Crystal & Symmetry & Functional & Net magnetic moment [μB per atom] \\
\hline
Fr2GdI6K & Fm-3m & r2SCAN+rVV10 & 0.70 \\